| formula | symmetry | method | remark | magnetic moment [μB/formula unit] |
|---|---|---|---|---|
| Sc2TiVO6 | R3 | r²SCAN | not the ground state | 3.0 |
| cobalt nickel phosphide (CoNi₃P₁₂) | R3̄, no. 148 | r²SCAN | - | 0.00 |
| intermetallic Gd₃Sn₇ | Cmmm, no. 65 | r²SCAN | - | 0.00 |
| Zr₂FeIr₂CoGa₂ | P4̄m2, no. 115 | LDA | another spin order may be lower | 0.67 |